| Crystal | Space group | Functional | Remark | Result |
|---|---|---|---|---|
| orthorhombic FeSmO3 | Pnma | HSE06 hybrid DFT | doubtful: the cells may differ in a second way, such as a distortion that only some of them made, so their differences needn't come from the stated change; other calculations of this phase find no net moment | net moment per formula unit 10.0 μB |
| cubic In3MnBa | Pm-3m | r2SCAN+rVV10 | other calculations of this phase find no net moment | magnetic moment 1.87 μB/formula unit |